BiVO4 [C2] by r2SCAN meta-GGA => shear elastic modulus 20.6 GPa, Young modulus 47.6 GPa, Poisson ratio 0.15, volumetric mass density 5.80 g cm⁻³, incompressibility K 21.5 GPa, universal anisotropy 3.2; vs expt.: BiVO4 (C2/c): bulk modulus = 150 GPa; BiVO4 (pucherite, Pbcn): density = 6.63 g/cm³ (calculated from unit cell, X-ray)
Pd5Ga3 [Pbam, no. 55] by r2SCAN meta-GGA => shear elastic modulus 40.7 GPa, Young modulus 113 GPa, Poisson ratio 0.38, volumetric mass density 10.6 g cm⁻³, incompressibility K 161 GPa, universal anisotropy 0.51
Ca2Si5N8 [Cc, no. 9] by r2SCAN meta-GGA => shear elastic modulus 97.3 GPa, Young modulus 246 GPa, Poisson ratio 0.27, volumetric mass density 3.07 g cm⁻³, incompressibility K 174 GPa, universal anisotropy 0.14
Zr4InC3 [P63/mmc] by r2SCAN meta-GGA => shear elastic modulus 115 GPa, Young modulus 279 GPa, Poisson ratio 0.21, volumetric mass density 6.79 g cm⁻³, incompressibility K 159 GPa, universal anisotropy 0.08
WNiRh2 [Pmmn, no. 59] by r2SCAN meta-GGA => shear elastic modulus 112 GPa, Young modulus 298 GPa, Poisson ratio 0.33, volumetric mass density 14 g cm⁻³, incompressibility K 293 GPa, universal anisotropy 0.18
Hf3Rh2C2 [P-3m1, no. 164] by r2SCAN meta-GGA => shear elastic modulus 78 GPa, Young modulus 206 GPa
Ca2HfSnO6 [P2_1/c, no. 14] by r2SCAN meta-GGA => shear elastic modulus 96 GPa, Young modulus 242 GPa
Ge4SiTe6 [Cc] by r2SCAN+rVV10 => shear elastic modulus 5 GPa, Young modulus 13 GPa